Simulation summary

compound & symmetry & functional & result \\
\hline
monoclinic Tl$_2$Cu$_2$SnSe$_4$ & C2/m & SevenNet-0 (machine-learned potential) & unit-cell volume (Z = 2) 446.6 Å³; volume per atom 24.81 Å³ \\
EuSi2 & I41/amd & hybrid DFT (HSE06) & conventional cell volume (Z = 4) 253.6 Å³ \\
monoclinic ZrGe$_3$Si$_2$N$_8$ & C2 & PET-MAD-S 1.6 (machine-learned potential) & unit-cell volume 313.2 Å³; number of formula units Z 2; volume per atom 11.18 Å³ \\
tetragonal Y$_2$MgHf & P4/mmm & DFT (r2SCAN) & unit cell volume 109.8 Å³; number of formula units Z 1 \\
TaCuBa$_{2}$Te$_{5}$ & Cmcm, orthorhombic & DFT (r2SCAN) & cell volume (Z = 4) 1340 Å³ \\
hexagonal Li$_5$Si & P6/mmm & hybrid DFT (HSE06) & unit cell volume 92.58 Å³; number of formula units Z 1 \\
CuCoSc2O5 & P3m1 & r²SCAN+U+rVV10 & unit cell volume (Z = 1) 104.8 Å³ \\
Sc5PSe4 & I4/m & DFT (r2SCAN) & unit cell volume 403.1 Å³; number of atoms in the cell 20; volume per atom 20.15 Å³ \\
trigonal V$_2$Mo$_4$InO$_{17}$ & P$\bar{3}$m1 & PBE+U & unit cell volume (24 atoms) 375.8 Å³; volume per atom 15.66 Å³ \\
tetragonal K$_2$OsO$_2$Br$_4$ & I4/mmm & DFT (r2SCAN) & conventional cell volume (Z = 2) 491.8 Å³ \\
rhombohedral Ba$_2$SrV$_2$O$_8$ & R$\bar{3}$m & r²SCAN+D3(BJ) & volume of the unit cell (hexagonal axes, 39 atoms) 593.4 Å³; volume per atom 15.21 Å³ \\
hexagonal BaV$_6$O$_{11}$ & P6$_3$/mmc & vdW-DF3-opt2 & volume of the conventional unit cell 374.8 Å³; number of atoms in the cell 36 \\
monoclinic MgZn$_3$O$_4$ & Cm & DFT (PBE) & cell volume (16 atoms) 197.5 Å³; volume per atom 12.34 Å³ \\
hexagonal Si$_3$Ge$_3$N$_8$ & P$\bar{6}$ & DFT (PBEsol) & unit cell volume (14 atoms) 159.1 Å³ \\
hexagonal SiO$_2$ & P6$_3$22 & optB88-vdW & conventional cell volume (12 atoms) 185.4 Å³; volume per atom 15.45 Å³ \\
La6CoO12 & R-3 & SevenNet-l3i5 (machine-learned potential) & unit cell volume (hexagonal axes) 911.7 Å³; number of atoms in the cell 57 \\